We ran r2SCAN+SOC on the Nb-In compound Nb3In (P4/mmm) and found that its density of states N(E) averaged over approximately E_F ± 0.4 eV is 0.614 states/eV per atom.
When the Ba-Mg-Ga compound BaMg2Ga6 (Immm) is calculated with r²SCAN, the bulk elastic modulus is 48 GPa.